DFT results

formula & symmetry & system & functional & remark & energy change ΔE on forming the pair from isolated defects [eV] \\
\hline
V4O9Br & Cm & close pair & PET-OMat-S (machine-learned potential) & - & 0.583 \\
AlSn5Ge8Te14 & Cm & well-separated dopants & r2SCAN & doubtful & -0.117 \\
Pd6Se7Cl & Pm & small pair separation & MACE-MPA-0 (machine-learned potential) & - & -0.050 \\